Simulation summary

- WRuNiSi3 (tungsten ruthenium nickel silicide) [R3m]: PET-OMat-S (machine-learned potential) (remark: without LO-TO splitting) ω_max(Γ) 324 cm⁻¹
- intermetallic Hf2MoHg [Fm-3m]: r²SCAN formation energy per atom -0.04 eV per atom
- intermetallic LaCr4Al8 [I4/mmm]: r²SCAN nearest-neighbour spacing d(Cr–Cr) 2.62 Å, minimum chromium–aluminum bond distance d_min 2.64 Å, nearest-neighbour spacing d(Al–Al) 2.71 Å, minimum lanthanum–aluminum bond distance d_min 3.22 Å
- CaBeCl4 (calcium beryllium chloride) [I4_1/amd]: r²SCAN splitting of the top two valence bands 0.04 eV
- RuCaSiO5 [C2/c]: r²SCAN net magnetic moment μ 0.00 μ_B/atom
- Y2NiRh3Ga4 [P-4m2]: r²SCAN minimum nickel–gallium bond distance d_min 2.42 Å, minimum rhodium–gallium bond distance d_min 2.42 Å, minimum yttrium–gallium bond distance d_min 3.14 Å
- La8RuSn2 [C2/m]: r²SCAN density of states at the Fermi level 1.02 per eV per atom
- intermetallic Ir3In4 [R-3m]: r²SCAN DOS at the Fermi level (SOC included) 0.50 per eV per atom
- Zr2La2O7 pyrochlore, p-type carriers: HSE06 + SOC peak τ-scaled power factor σS²/τ at 300 K 27 ×10¹⁰ W/(m K² s), peak τ-scaled power factor σS²/τ at 600 K 32 ×10¹⁰ W/(m K² s), peak τ-scaled power factor σS²/τ at 900 K 31 ×10¹⁰ W/(m K² s)
- Sb2Se2Te [R3m], -1% uniaxial strain along [0001]: r2SCANh computed band gap 0.68 eV
- rhombohedral BiI3(01-12)/tetragonal BaSrTi2O6(110) [perovskite (100)] heterostructure: r2SCAN+rVV10 with HSE06 band edges valence-band edge of BiI3 above that of BaSrTi2O6 1.72 eV
- ScIn3O6 [R3]: GGA-PBEsol c33 220.4 GPa, c44 65.40 GPa, ν_VRH 0.328, polycrystalline P-wave velocity 6.338 km s⁻¹, polycrystalline shear wave velocity 3.205 km s⁻¹, Debye temperature ΘD from the average sound velocity 461.6 K